DFT results

Within r2SCAN, a (101) slab of CuHfNiSi₂ (I-4m2) (terminated by Hf over Ni and, on the other side, terminated by Cu over Si) is found to have a mean surface energy γ of 2.17 J m⁻² and a directionally averaged mean tensile surface stress f of 1.2 N/m.

Within r2SCAN, a (01-12) slab of CuGePS (R3m) (terminated by PS over CuGe and, on the other side, terminated by CuGe over PS) is found to have a mean surface energy γ of 0.71 J m⁻² and a directionally averaged mean tensile surface stress f of 1.1 N/m.

A (110) slab of η-Cu₂OTi₄ (terminated by Cu over 2 Ti and, on the other side, terminated by Ti₃Cu₂O over Cu) was studied in r2SCAN, where its mean surface energy γ equals 2.18 J m⁻² and its directionally averaged mean tensile surface stress f equals 1.7 N/m.

A (111) slab of spinel Cr₂CuS₄ (terminated by Cr over Cu and, on the other side, terminated by Cu over 3 S) was studied in r2SCAN, where its mean surface energy γ equals 0.98 J m⁻² and its directionally averaged mean tensile surface stress f equals -0.6 N/m.

Within r2SCAN, a (10-11) slab of InO₆SbZn₂ (R3) (terminated by half a plane of O over Zn, O and O and, on the other side, terminated by half a plane of O over In) is found to have a mean surface energy γ of 1.79 J m⁻² and a directionally averaged mean tensile surface stress f of -1.6 N/m.

Within r2SCAN, a (001) slab of MoW (P4/nmm) (terminated by 2 Mo over MoW and, on the other side, terminated by MoW over 2 W) is found to have a mean surface energy γ of 3.78 J m⁻² and a directionally averaged mean tensile surface stress f of 2.9 N/m.

Within r2SCAN+rVV10, the (110) surface of MgHg2CdS4 (I-42m) (ending in Hg2S2 over MgCdS2 and, on the other side, ending in MgCdS2 over Hg2S2) is found to have a mean surface energy γ of 0.52 J m⁻², an occupied surface-state level above the bulk VBM of 0.18 eV and a directionally averaged mean tensile surface stress f of 0.2 N/m.

The (10-11) surface of ZnGeAs2 (R3m) (ending in half a plane of Zn over As) was studied in r2SCAN, where its mean surface energy γ equals 0.78 J m⁻² and its directionally averaged mean tensile surface stress f equals 1.1 N/m.

A (110) slab of MgNi₂O₄ (I4₁/a) (terminated by half a plane of Mg over O) was studied in r2SCAN, where its mean surface energy γ equals 1.24 J m⁻², its E_CBM − ESS (lowest unoccupied surface state) equals 0.12 eV and its directionally averaged mean tensile surface stress f equals 2.3 N/m.

Within r2SCAN, a (001) slab of In₈IrY₂ (P4/mmm) (terminated by YIn over 2 In and, on the other side, terminated by 2 In over YIn) is found to have a mean surface energy γ of 0.85 J m⁻² and a directionally averaged mean tensile surface stress f of 1.6 N/m.

A (100) slab of AuCa₂Zn (Amm2) (terminated by CaZn over CaAu and, on the other side, terminated by CaAu over CaZn) was studied in r2SCAN, where its mean surface energy γ equals 0.78 J m⁻² and its directionally averaged mean tensile surface stress f equals 0.5 N/m.

A (0001) slab of C14 Mg₂Y (terminated by half a plane of Y over Mg and, on the other side, terminated by half a plane of Y over 3 Mg) was studied in r2SCAN, where its mean surface energy γ equals 1.09 J m⁻² and its directionally averaged mean tensile surface stress f equals 0.5 N/m.

A (110) slab of C15 Mo₂Zr (Fd-3m) (terminated by Mo over ZrMo and, on the other side, terminated by ZrMo over Mo) was studied in r2SCAN, where its mean surface energy γ equals 2.80 J m⁻² and its directionally averaged mean tensile surface stress f equals 2.1 N/m.

The (10-11) surface of Mg2NiCu3 (R-3m) (ending in half a plane of Mg over Cu and, on the other side, ending in half a plane of Mg over NiCu2) was studied in r2SCAN, where its mean surface energy γ equals 1.53 J m⁻² and its directionally averaged mean tensile surface stress f equals 0.9 N/m.

The (100) surface of Mg8Pd2Zn (C2/m) (ending in Mg over Zn and, on the other side, ending in Mg over Mg and MgPd) was studied in r2SCAN, where its mean surface energy γ equals 0.91 J m⁻² and its directionally averaged mean tensile surface stress f equals 1.0 N/m.

A (100) slab of Heusler AlTiZr₂ (terminated by TiAl over 2 Zr and, on the other side, terminated by 2 Zr over TiAl) was studied in r2SCAN, where its mean surface energy γ equals 1.74 J m⁻² and its directionally averaged mean tensile surface stress f equals 2.4 N/m.

The (211) surface of PtSnO4 (I41md) (ending in O over Pt, O, O and Sn) was studied in r2SCAN, where its mean surface energy γ equals 1.91 J m⁻², its E_CBM − ESS (lowest unoccupied surface state) equals 0.88 eV and its directionally averaged mean tensile surface stress f equals 0.5 N/m.

Within r2SCAN, the (011) surface of SrCa3Sn2 (Pmc21) (ending in Ca over Sn and Ca and, on the other side, ending in Sr over CaSn) is found to have a mean surface energy γ of 0.80 J m⁻² and a directionally averaged mean tensile surface stress f of 0.1 N/m.

A (001) slab of CLiNaO₃ (P1) (terminated by Na over O and, on the other side, terminated by Li over 2 Li) was studied in r2SCAN, where its mean surface energy γ equals 0.64 J m⁻², its occupied surface-state level above the bulk VBM equals 0.60 eV and its directionally averaged mean tensile surface stress f equals 0.7 N/m.

The (101) surface of Ba2PdGa10 (I4/mmm) (ending in Ga over Pd and, on the other side, ending in Ba over Ga and Ga) was studied in r2SCAN, where its mean surface energy γ equals 0.82 J m⁻² and its directionally averaged mean tensile surface stress f equals 1.2 N/m.

A (10-11) slab of P₂SrZr (R-3m) (terminated by Sr over P and, on the other side, terminated by P over Zr) was studied in r2SCAN, where its mean surface energy γ equals 1.12 J m⁻² and its directionally averaged mean tensile surface stress f equals 0.0 N/m.

Within r2SCAN, the (10-10) surface of UCo4B (P6/mmm) (ending in CoB over 4 Co and, on the other side, ending in U2Co2 over CoB) is found to have a mean surface energy γ of 2.25 J m⁻² and a directionally averaged mean tensile surface stress f of 1.6 N/m.

A (110) slab of Al₃Ti₂V (Cmmm) (terminated by half a plane of Al over V and, on the other side, terminated by half a plane of Al over Ti, Al and Ti) was studied in r2SCAN, where its mean surface energy γ equals 2.06 J m⁻² and its directionally averaged mean tensile surface stress f equals 1.1 N/m.

A (0001) slab of GaNa₃P₄Sr₃ (P6₃mc) (terminated by 3 Na over 3 P and, on the other side, terminated by P over 3 Sr) was studied in r2SCAN+rVV10, where its mean surface energy γ equals 0.93 J m⁻² and its directionally averaged mean tensile surface stress f equals 0.4 N/m.